Simulation summary

ZrSi3C4 in P3m1; r2SCAN meta-GGA; unit cell volume: 188.1 Å³; number of atoms in the cell: 16
TaMn4Ga in F-43m; r2SCAN meta-GGA; unit cell volume: 319.0 Å³; number of atoms in the cell: 24
SrMgPd in P-62m; r2SCAN meta-GGA; unit cell volume: 224.5 Å³; number of formula units Z: 3
Sb3AsS2Se4 in Cm; MACE-MPA-0+D3(BJ) (machine-learned potential); unit cell volume (Z = 2): 490.5 Å³
1T-ZrS2; r2SCAN+D3(BJ) (remark: doubtful: two programs disagree under rev-vdW-DF2); unit cell volume (3 atoms): 68.09 Å³
ZrHfC in R3m; DFT (PBEsol); unit cell volume (hexagonal axes, Z = 3): 147.1 Å³; volume per atom: 16.34 Å³
ordered In0.25Ga0.75P0.5Sb0.5 in P-4m2; PET-OMAD-S (machine-learned potential); unit cell volume: 202.4 Å³; number of atoms in the cell: 8
CdSnZn2O4 in P2/m; MACE-MPA-0 (machine-learned potential); unit cell volume (Z = 1): 100.6 Å³
SrPbZnO2ICl in Cm; MACE-MPA-0 (machine-learned potential); unit cell volume: 341.9 Å³; number of formula units Z: 2
SnO2 in P6222; DFT (PBE); unit cell volume: 209.0 Å³; number of atoms in the cell: 9
ScHf4N5 in C2/m; r2SCAN meta-GGA; unit cell volume: 230.4 Å³; number of formula units Z: 2; volume per atom: 11.52 Å³
B2 MnRh; r2SCAN+rVV10; unit cell volume (Z = 1): 27.39 Å³